- Au(111) on NbN(110) (rock salt structure): r2SCAN+rVV10 spacing 2.21 Å
- WB$_6$ (P6$_3$/mmc): r²SCAN volume 7.9 Å³ per atom
- zinc dioxide (Pa$\bar{3}$), +3% biaxial strain in the (001) plane: LDA+U lowest optical phonon at the zone centre (negative if imaginary) 140.7 cm⁻¹
- NiAs-type ScTe (P63/mmc): LDA (remark: doubtful) mean Fermi velocity 2.773 10⁵ m/s
- CaCeH5 (I41md): HSE06 theoretical band gap 1.49 eV
- Co$_4$Nb$_5$P$_4$ (I4/m): r²SCAN net moment 0.37 μB per atom
- Pt$_3$NiB$_2$ (C2/m): r²SCAN electrons per atom (filled shells, Ni 3d) 8.8, band centre from the Fermi level (filled shells, Ni 3d) -2.31 eV, electrons per atom (filled shells, Pt 5d) 8.8, band centre from the Fermi level (filled shells, Pt 5d) -4.11 eV, electrons per atom (filled shells, B 2p) 2.5, band centre from the Fermi level (filled shells, B 2p) -5.53 eV
- CuMn2(PO4)3 (P-1): HSE06 sizes of the largest moments within atomic spheres (Mn) 3.29 μB, sizes of the largest moments within atomic spheres (Cu) 0.81 μB
- Pt$_4$Ni$_2$Fe$_3$ (C2/m): r²SCAN sizes of spin moments (with spin-orbit coupling, Ni) 0.84 μB, sizes of spin moments (with spin-orbit coupling, Pt) 0.38 μB, net spin moment (with spin-orbit coupling) 12.49 μB per formula unit
- Ca2SSe (R-3m): r2SCAN-L volume 24.2 Å³ per atom
- TiAg$_2$SiO$_5$ (P4/nmm): r²SCAN gap slope with pressure 16.5 meV/GPa, theoretical gap slope with log volume -2.05 eV, theoretical least direct gap slope with log volume -2.05 eV, hydrostatic bulk modulus 124 GPa
- Pt$_2$Ni$_3$ (P2$_1$/m): HSE06 theoretical band gap 0.00 eV
- P$_4$ON$_6$ (Pnnm), N on the O site, in equilibrium with the phases into which the crystal would decompose: r2SCAN with HSE06 band edges formation energy with Fermi level at valence band top (charge 0) 1.88 eV, formation energy with Fermi level at valence band top (charge -1) 3.42 eV
- Ti3Fe2Co (P4/mmm): r²SCAN interband ε2 (3 eV) 24, interband ε2 (5 eV) 11
- cobalt monosilicide (Pnma), +0.5% uniaxial strain along [010]: OFR2 volume 11.3 Å³ per atom
- Ni$_5$Sc$_4$Ca (P4/mmm): r²SCAN absorption of a small sphere in water (400 to 700 nm) 23 μm²/μm³, absorption of a small sphere in water (700 to 1350 nm) 7.4 μm²/μm³